With r2SCAN, we obtain for Cu$_{9}$Mg$_{2}$Sr (P6$_{3}$/mmc, No. 194) a unit-cell volume (Z = 2) of 354.7 Å³.
With MACE-MPA-0 (machine-learned potential), we obtain for Au$_{3}$PS$_{4}$ (Pmn2$_{1}$, No. 31) (remark: doubtful: it relaxed to a cell whose proportions differ from the given one's by over 8%) a unit-cell volume of 457.6 Å³, a number of atoms in the cell of 16 and a volume per atom of 28.60 Å³.
Calculations on HgMg$_{4}$S$_{5}$ (Cmc2$_{1}$, No. 36) with r²SCAN+rVV10 yield a unit-cell volume of 920.0 Å³ and a number of formula units Z of 4.
With rVV10, we obtain for C$_{15}$H$_{15}$N$_{3}$O$_{2}$ (P$\bar{1}$, No. 2) a unit-cell volume of 634.0 Å³ and a number of atoms in the cell of 70.